formula & space group & theory & remark & bulk/shear modulus ratio & longitudinal sound velocity [km s⁻¹] & transverse acoustic velocity [km s⁻¹] & Debye-averaged speed of sound [km s⁻¹] & Debye temp. [K] & lower limit of lattice thermal conductivity [W/m-K] \\
\hline
CaMn(SeO4)2 & I-4m2 & r2SCAN+U & - & 2.42 & 5.61 & 2.90 & 3.24 & 410 & 1.1 \\
CaYIn2Te4 & P2/m & r2SCAN+rVV10 & metallic, and in good metals electrons carry most of the heat & 1.71 & 3.47 & 1.99 & 2.21 & 207 & 0.41 \\
SrAu2InGa & I-4m2 & DFT (r2SCAN) & metallic, and in good metals electrons carry most of the heat & 3.71 & 3.18 & 1.41 & 1.60 & 166 & 0.41 \\
ZrTi2Ir3 & P4/mmm & DFT (r2SCAN) & metallic, and in good metals electrons carry most of the heat & 2.62 & 5.04 & 2.53 & 2.84 & 338 & 0.90 \\
KAuI4 & P21/c & r2SCAN+rVV10 & - & 2.71 & 2.04 & 1.02 & 1.14 & 100 & 0.20 \\
BaSc2(SeO3)4 & P-1 & DFT (r2SCAN) & - & 1.89 & 4.24 & 2.36 & 2.63 & 311 & 0.79 \\
Ni2InSe3 & P-3m1 & DFT (r2SCAN) & metallic, and in good metals electrons carry most of the heat & 1.98 & 3.93 & 2.16 & 2.41 & 269 & 0.64 \\
AsOF & P21 & r2SCAN+rVV10 & - & 1.29 & 2.65 & 1.64 & 1.80 & 213 & 0.52 \\